Calculated properties

When CuC2N3 in Cmcm is calculated with r2SCAN+D3(BJ), the conventional cell volume (Z = 4) is 304.2 Å³.